HSE06 gives Ir7Zn (Fm-3m) a lowest optical phonon at the zone centre (negative if imaginary) of 98.54 cm⁻¹.

r2SCAN predicts that Ga$_2$AlN$_2$As (P3m1) has a lowest optical phonon at the zone centre (negative if imaginary) of 78.07 cm⁻¹.

PET-OMAD-S (machine-learned potential) gives Ta$_4$Pd (Fmmm) a lowest optical phonon at the zone centre (negative if imaginary) of 41.84 cm⁻¹.

PET-OMat-S+D3(BJ) (machine-learned potential) gives CaMg2NP (P4/mmm) a lowest optical phonon at the zone centre (negative if imaginary) of -123.0 cm⁻¹.

HSE06+D3(BJ) gives vanadium pentoxide (P$\bar{1}$) (+1% uniaxial strain along [100]) a lowest optical phonon at the zone centre (negative if imaginary) of 76.74 cm⁻¹.

HSE06 gives ordered Si$_{0.1}$Ge$_{0.9}$ (I$\bar{4}$m2) (+1.6% uniaxial strain along [110], other dimensions held) a lowest optical phonon at the zone centre (negative if imaginary) of 67.33 cm⁻¹.

r2SCAN predicts that TiVPd$_2$Si$_4$ (P4/mmm) has a lowest optical phonon at the zone centre (negative if imaginary) of 78.92 cm⁻¹.

WC predicts that Li2RhSb (F-43m) has a lowest optical phonon at the zone centre (negative if imaginary) of 157.9 cm⁻¹.

r2SCAN gives Ti4TaV3Mn2 (Amm2) (+3% uniaxial strain along [100], other dimensions held) a lowest optical phonon at the zone centre (negative if imaginary) of 79.99 cm⁻¹.

LDA predicts that NbS (P-6m2) has a lowest optical phonon at the zone centre (negative if imaginary) of 369.6 cm⁻¹.

LDA predicts that ordered InP$_{0.5}$Sb$_{0.5}$ (C2/m) has a lowest optical phonon at the zone centre (negative if imaginary) of 81.09 cm⁻¹.

r2SCAN predicts that BiGaO3 (Pcca) (+1.5% biaxial strain in the (010) plane) has a lowest optical phonon at the zone centre (negative if imaginary) of 10.72 cm⁻¹, a mean electronic relative permittivity of 4.732 and a long-wavelength refractive index (mean over directions) of 2.175.